When Bi₂Pd₆Te [Immm] is calculated with r²SCAN, the states at the Fermi level is 0.44 per eV per atom.